TaNi2B2 [I4/mmm]
functional: DFT-r2SCAN
width of hyperbolic range: 0.00 eV
mean interband ε2 from 800 to 2500 nm: 32

SrCaLa2Se4 [P2/m]
functional: r2SCAN+rVV10
width of hyperbolic range: 0.00 eV
mean interband ε2 from 800 to 2500 nm: 3.1

CoZn4 [I4/mmm]
functional: DFT-r2SCAN
width of hyperbolic range: 0.00 eV
mean interband ε2 from 800 to 2500 nm: 45

MgHfZrIn [P4/nmm]
functional: DFT-r2SCAN
width of hyperbolic range: 0.00 eV
mean interband ε2 from 800 to 2500 nm: 44

LaCu [Cmcm]
functional: DFT-r2SCAN
width of hyperbolic range: 0.00 eV
mean interband ε2 from 800 to 2500 nm: 48

Mg2Ag6Zn3 [C2/m]
functional: DFT-r2SCAN
width of hyperbolic range: 0.00 eV
mean interband ε2 from 800 to 2500 nm: 34

ordered Ga0.5Al0.5 [C2/m]
functional: DFT-r2SCAN
width of hyperbolic range: 0.00 eV
mean interband ε2 from 800 to 2500 nm: 57

Y2In3Ga2 [Cmmm]
functional: DFT-r2SCAN
width of hyperbolic range: 0.00 eV
mean interband ε2 from 800 to 2500 nm: 38